Computed values

Within DFT-LDA, Cs2Pb2STe2 [C2/m] (remark: doubtful: it relaxed to a cell whose proportions differ from the given one's by over 8%) is found to have a unit cell volume of 554.5 Å³ and a number of formula units Z of 2.
Within DFT (PBEsol), vacancy-ordered double perovskite Rb2WCl6 [Fm-3m] is found to have a unit cell volume of 956.7 Å³ and a number of formula units Z of 4.
AgCuO2 [C2/m] was studied in DFT (PBEsol), where its unit cell volume (8 atoms) equals 94.90 Å³.
HfTi3S8 [Cm] was studied in DFT (PBEsol), where its unit cell volume equals 483.7 Å³ and its number of formula units Z equals 2.
Hf2VIn [P4/mmm] was studied in SCAN+rVV10, where its unit cell volume equals 76.71 Å³ and its number of formula units Z equals 1.
Within r2SCAN+rVV10, Ca2PbO4 [Pbam] is found to have a unit cell volume (Z = 2) of 191.1 Å³.
C2GeSi5 [P3m1] was studied in r2SCAN-L, where its unit cell volume equals 120.0 Å³, its number of atoms in the cell equals 8 and its volume per atom equals 15.01 Å³.
Within rev-vdW-DF2, Pb4S2SeTe [P4mm] is found to have a unit cell volume (8 atoms) of 244.2 Å³.
Co3Cu3Sb2 [P4mm] was studied in DFT-LDA (remark: doubtful), where its unit cell volume (8 atoms) equals 101.4 Å³ and its volume per atom equals 12.67 Å³.
TaAg3 [Fm-3m] was studied in r2SCAN+SOC, where its unit cell volume equals 273.2 Å³ and its number of formula units Z equals 4.
KNa2AuO2 [I4mm] was studied in DFT (PBEsol), where its unit cell volume equals 218.3 Å³, its number of atoms in the cell equals 12 and its volume per atom equals 18.19 Å³.
A15 Zr3Au was studied in rVV10, where its unit cell volume (8 atoms) equals 171.9 Å³.